Simulation summary

When intermetallic KBaBi in P-62m is calculated with r²SCAN+rVV10, the unit cell volume (Z = 3) is 398.6 Å³.